First-principles data

r²SCAN gives trigonal La₂Cu₇Al₁₂ (P-3, No. 147) a permittivity at 633 nm (ε1) of -7.5 and a permittivity at 633 nm (ε2) of 31.

r²SCAN gives hexagonal Ba₅Ga₅Si (P-6m2, No. 187) a bulk modulus of 33 GPa.

r²SCAN+rVV10 predicts that GdPo (P-6m2) has a resistivity times mean free path along worst axis of 132 ×10⁻¹⁶ Ω m² and a spin polarisation of current of 23 %.

r²SCAN predicts that the (11-21) facet of hexagonal LaRu₃Si₂ (P6/mmm, No. 191) (top layer a half layer of Ru, then LaRu₂Si₂) has a work function of 4.16 eV.

r²SCAN+rVV10 shifted to the HSE06 gap predicts that rhombohedral BiAuTe₂ (R-3m, No. 166) has a refractive index at 589 nm (across c) of 5.01 and a refractive index at 589 nm (along c) of 4.85.

r²SCAN gives monoclinic NiFeS₄ (P2₁/c, No. 14) (at a temperature of 300 K) a median free path (heat carriers) of 46 nm, a median speed (heat carriers) of 3.9 km/s and a median lifetime (heat carriers) of 12 ps.

r²SCAN predicts that trigonal Zr₂O (P-31m, No. 162) has an energy of formation of -1.99 eV/atom.

r²SCAN+rVV10 with HSE06 band edges predicts that a NiAl (110)/polar orthorhombic hafnia-type HfO₂ (110) stack has an electron barrier of 2.29 eV.

r²SCAN+rVV10 gives orthorhombic ordered CdSe₀.₂₅S₀.₇₅ (Pmn2₁, No. 31) (remark: without LO-TO splitting) a top optical phonon of 295 cm-1.

r²SCAN gives tetragonal CaNi₂GaSi (I4mm, No. 107) a volume of 15.9 Å³/atom.

r²SCAN gives Sc6Mg2Co (Amm2) an electrons outside the atoms per formula unit of 0.51.

r²SCAN+rVV10 gives rhombohedral MgGa₂Se₂S₂ (R-3m, No. 166) a rms displacement at 298 K (S, c) of 0.099 Å and a rms displacement at 298 K (S, perpendicular to c) of 0.104 Å.